DFT results

Ti₅Sn₂P₂ in Cmce, No. 64; r2SCAN; unit-cell volume (36 atoms) 616.0 Å³
HfSeS in P2/m, No. 10; PBE+D3(BJ); conventional cell volume 138.3 Å³; number of atoms in the cell 6
ordered PbSi₁.₅Ge₂.₅ in Imm2, No. 44; PET-OMAD-S (machine-learned potential); unit cell volume (20 atoms) 495.9 Å³
HfTiSnS₆ in R3, No. 146; r2SCAN+D3(BJ); volume of the unit cell (hexagonal axes, 27 atoms) 585.8 Å³; volume per atom 21.70 Å³
C15 CaPt2 in Fd-3m; r2SCAN+rVV10; cell volume V (Z = 8) 445.6 Å³
NbBr₂Cl₂ in Immm, No. 71; r2SCAN+D4; unit cell volume 548.0 Å³; number of atoms in the cell 20; volume per atom 27.40 Å³
Ga₃VO₇ in R3m, No. 160; HSE06; unit cell volume (hexagonal axes, 33 atoms) 392.4 Å³
RbBr in Pm-3m, No. 221; PBEsol+D3(BJ); cell volume V (2 atoms) 63.12 Å³; volume per atom 31.56 Å³